Computed values

At the r2SCAN level, MgCoCu (P-4m2) shows a volume of the unit cell of 164.3 Å³, a number of formula units Z of 4 and a volume per atom of 13.69 Å³.
At the PBE level, TiTa3NbC5 (R3m) shows a unit-cell volume (hexagonal axes) of 331.3 Å³ and a number of formula units Z of 3.
According to PET-OMAD-S (machine-learned potential), Zn4SnPbTe8 (Amm2) has a cell volume V (Z = 2) of 862.9 Å³.
According to PBE, MnSO4 (Cmcm) has a unit-cell volume of 304.0 Å³, a number of formula units Z of 4 and a volume per atom of 12.67 Å³.